DFT results

TiSnSSe₃ (Cm, monoclinic) | rev-vdW-DF2 | unit-cell volume: 286.4 Å³ | number of formula units Z: 2 | volume per atom: 23.86 Å³
MgTi2N3 (Immm) | DFT-PBEsol | unit cell volume: 113.0 Å³ | number of formula units Z: 2
CaTaN₂ (Pmmn, orthorhombic) | DFT-r2SCAN | volume of the unit cell (8 atoms): 96.24 Å³
NaIr2 (Fd-3m) | DFT-HSE06 | unit-cell volume (24 atoms): 401.2 Å³
ZnPb₃ (Fm3̄m, cubic) | DFT-r2SCAN | unit-cell volume (16 atoms): 445.4 Å³
NbReS₂Se₂ (P6̄m2, hexagonal) | rev-vdW-DF2 | cell volume (6 atoms): 118.9 Å³
SrRhBi₂ (P4/nmm, tetragonal) | r2SCAN+rVV10 | volume of the conventional unit cell (8 atoms): 221.0 Å³ | volume per atom: 27.62 Å³
NaBa₃₁Ti₇PN₃₂ (P1, triclinic) | r2SCANh | unit cell volume (Z = 1): 1503 Å³ | volume per atom: 20.88 Å³
LiBr2F (P4/mmm) | PET-MAD-S 1.6 (machine-learned potential) | unit-cell volume (4 atoms): 88.04 Å³
Li₂SiTe₃ (Imm2, orthorhombic) | DFT-HSE06 | unit-cell volume (Z = 2): 351.5 Å³ | volume per atom: 29.29 Å³
MgCuIn₃ (P2₁/c, monoclinic) | DFT-r2SCAN | unit cell volume: 419.2 Å³ | number of formula units Z: 4 | volume per atom: 20.96 Å³
6H-zinc sulphide | DFT-HSE06 | cell volume: 238.9 Å³ | number of formula units Z: 6
WAs (Pnma, orthorhombic) | DFT-r2SCAN | unit cell volume: 130.6 Å³ | number of atoms in the cell: 8
barium molybdate (I4₁/amd, tetragonal) | DFT-r2SCAN | unit cell volume: 458.7 Å³ | number of atoms in the cell: 24
Pt₂Pd₂Co₃Ni (C2/m, monoclinic) | DFT-r2SCAN | volume of the conventional unit cell: 212.6 Å³ | number of formula units Z: 2 | volume per atom: 13.29 Å³
ScPo (P63/mmc) | optB88-vdW | cell volume V: 114.1 Å³ | number of formula units Z: 2